compound  symmetry  system  method  density of states N(E) averaged over approximately E$_{F}$ ± 0.4 eV [states/eV per atom]
Sn$_{3}$In$_{5}$Au$_{4}$  No. 42  neutral In monovacancy (site 1 of 3), 24-atom simulation cell  r2SCAN meta-GGA  0.344